Simulation summary

* Mo-Pt compound Mo5Pt3 in Cmmm: PET-MAD-S 1.6 (machine-learned potential) unit cell volume 243.1 Å³, number of formula units Z 2
* Sc-Zn compound ScZn2 in Cmmm: DFT-r2SCAN unit cell volume 102.5 Å³, number of formula units Z 2, volume per atom 17.09 Å³
* Ti3Ga2 in P4/mbm: PET-OMAD-S (machine-learned potential) unit cell volume (10 atoms) 159.6 Å³
* TiAl3 (titanium trialuminide) in Pmm2: DFT-PBEsol unit cell volume (4 atoms) 63.56 Å³
* PTe in I4/mmm: PET-OMat-S (machine-learned potential) unit cell volume 207.8 Å³, number of formula units Z 4
* V7O12 (vanadium oxide) in P-1: r²SCAN+U unit cell volume (19 atoms) 198.7 Å³
* Ag2CdSiS3Se in Cm: DFT-PBEsol unit cell volume (Z = 2) 356.8 Å³, volume per atom 22.30 Å³
* Pr2MnGe2O8 in Imm2: PBE+U unit cell volume 702.5 Å³, number of atoms in the cell 52
* C16H14O6 in P-1: r²SCAN+rVV10 unit cell volume 632.9 Å³, number of formula units Z 2
* zinc-blende cadmium sulphide: DFT-PBEsol unit cell volume 197.6 Å³, number of formula units Z 4
* Ba8Zr3Ta4O24 in R-3m: DFT-r2SCAN unit cell volume (hexagonal axes) 1743 Å³, number of atoms in the cell 117
* Y4TiSb5 (yttrium titanium antimonide) in P-3m1: r²SCAN+rVV10 unit cell volume 282.7 Å³, number of atoms in the cell 10